| Compound | Symmetry | Theory | Result |
|---|---|---|---|
| 4H-silicon carbide | - | DFT-LDA | unit cell volume 81.60 Å³; number of formula units Z 4 |
| Np₂O₂BrCl | P4mm | r2SCAN+U | unit cell volume 118.6 Å³; number of formula units Z 1; volume per atom 19.76 Å³ |
| CuMg₄O₅ | C2 | r2SCAN+U | unit cell volume 748.8 Å³; number of formula units Z 8 |
| Nb | Im-3m | DFT (PBE) | unit cell volume (2 atoms) 36.13 Å³ |